Calculated properties

With r²SCAN, we obtain for intermetallic TiRhPtZn (I-4m2) a 400–700 nm absorption cross section per volume of a sphere in water in the small-particle limit of 10 μm²/μm³ and a 700–1350 nm absorption cross section per volume of a sphere in water in the small-particle limit of 4.4 μm²/μm³.